At the HSE06 level, monoclinic IrCd2Na2O6 (C2/m) shows a calculated bandgap energy of 1.57 eV.
According to HSE06+SOC, n-type carriers in tetragonal BiBa4PO (I4mm) has a peak thermoelectric power factor per relaxation time at 300 K of 2.6 ×10¹⁰ W/(m K² s) and a peak thermoelectric power factor per relaxation time at 600 K of 6.9 ×10¹⁰ W/(m K² s).
According to r2SCAN, V3GaN (Cmcm) has a F_vib including zero-point energy at 50 K of 55 meV atom⁻¹, a F_vib including zero-point energy at 100 K of 54 meV atom⁻¹, a F_vib including zero-point energy at 200 K of 44 meV atom⁻¹, a F_vib including zero-point energy at 298 K of 25 meV atom⁻¹, a F_vib including zero-point energy at 600 K of -71 meV atom⁻¹ and a F_vib including zero-point energy at 1000 K of -255 meV atom⁻¹.
Experiment gives the (111) surface of Ge (Fd-3m) a surface ionisation energy of 4.8 eV (single crystal, (111) face, photoelectric threshold). According to HSE06, diamond-cubic Ge(111) surface (Ge termination above Ge, from the bulk band edges) has a VBM depth below vacuum of 4.87 eV.
At the r2SCAN level, tetragonal Ni2TiZrGe4 (P4mm) (at 10 GPa) shows a lowest optical phonon frequency at Γ (imaginary shown as negative) of 108.5 cm^-1.
At the r2SCAN level, tetragonal ZnYSi (I41md) (on the lattice of LaZnSi) shows a mean nearest-neighbor separation of 2.706 Å and a mean Y-site bond distance (CN = 12) of 3.264 Å.
According to r2SCAN, monoclinic Ag6ScCa (C2/m) has an optical absorption per unit volume of a small spherical particle in water between 400 and 700 nm of 25 μm²/μm³ and an optical absorption per unit volume of a small spherical particle in water between 700 and 1350 nm of 6.0 μm²/μm³.
At the r2SCAN level, trigonal Zr7B8N3 (P-3m1) shows a mean atomic volume of 10.9 A^3/atom.
According to r2SCAN+U, monoclinic Pb2VO9P2 (P21/c) has an EFG tensor eigenvalue V_zz for V of 6.66 ×10²¹ V/m², a vanadium electric field gradient (EFG) asymmetry parameter of 0.13, a V NQCC (absolute value) of 8.37 MHz and a highest zero-field quadrupole resonance frequency of the V nuclei of 1.79 MHz.
At the r2SCAN level, Au3Zn5 (C2/m) shows a calculated bandgap energy of 0.00 eV.
At the MS0 level, monoclinic BiGaSe (C2/m) shows a harmonic average of the effective mass of holes over crystal directions of 0.168 mₑ.
According to r2SCAN, monoclinic PtPd3Zr4 (Pm) has a rigidity modulus of 36.1 GPa, a Young's modulus E of 100 GPa, a Poisson's ratio of 0.39, a theoretical density of 9.59 g cm⁻³, a bulk modulus B of 149 GPa and a Ranganathan–Ostoja-Starzewski anisotropy index of 1.5.
At the r2SCAN level, monoclinic Nb4CaO8 (Cm) shows a mean atomic volume of 12.3 A^3/atom.
According to r2SCAN+rVV10, orthorhombic Pb4BaTe5 (Immm) has a mean atomic volume of 36.0 A^3/atom.
According to r2SCAN+U, orthorhombic PuNa2KO5 (Immm) has an E_hull of 35 meV atom⁻¹ and a theoretical density of 4.94 g cm⁻³.
According to r2SCAN, orthorhombic ZnSc2Y (Immm) has an optical absorption per unit volume of a small spherical particle in water between 400 and 700 nm of 20 μm²/μm³ and an optical absorption per unit volume of a small spherical particle in water between 700 and 1350 nm of 6.9 μm²/μm³.
According to HSE06, tellurium on the arsenic site in monoclinic Be2Si2P3As (C2) (1 in 6) (remark: doubtful: it includes the strain energy of another functional's geometry) has a substitutional energy of 1.70 eV.
According to Boltzmann equation in r2SCAN+rVV10, monoclinic OsAsP (P2/m) has an off-diagonal share of the lattice thermal conductivity at 300 K from r2SCAN Boltzmann transport of 0.00 %, an anisotropy factor κ_lat(max)/κ_lat(min) at T = 300 K from the BTE with the r2SCAN meta-GGA of 1.34, a r2SCAN BTE phonon thermal conductivity κ_ph in the direction of poorest heat conduction at 300 K of 25.99 W/m-K, an average phonon broadening relative to mode frequency at 300 K from the BTE with the r2SCAN functional of 0.50 % and an average lattice thermal conductivity at 300 K (r2SCAN+rVV10) of 30.61 W/m-K.
According to r2SCAN, Sc3HfZr2Ru3Ir3 (Imm2) has a mean interatomic distance between hafnium and its 8 nearest neighbouring atoms of 2.793 Å.
According to r2SCAN, LaPd2Si (Cmcm) has an average Bader volume per La atom of 21.6 Å3, an average Bader volume per Pd atom of 21.8 Å3 and an average Bader volume per Si atom of 14.8 Å3.
At the r2SCAN level, orthorhombic RhZr (Cmcm) shows a reflectivity (450 nm) of 43 %, a reflectivity (550 nm) of 51 %, a reflectivity (633 nm) of 53 % and a reflectivity (650 nm) of 55 %.
At the r2SCAN+U level, trigonal CoAs2O6 (P-31m) shows an average on-site force constant of Co of 131 N/m, an average on-site force constant of As of 607 N/m and an average on-site force constant of O of 291 N/m.
According to r2SCAN+rVV10, triclinic C12H12Cl2CuN2O10 (P-1) has a mean atomic volume of 10.1 A^3/atom.
According to r2SCAN+rVV10, Fm-3m Ag(100) on P42/mnm IrO2(110) has a work of interfacial separation of 1.77 J m⁻², a shortest nearest-neighbour distance across the interface of 2.30 Å and a CPD of -1.72 eV.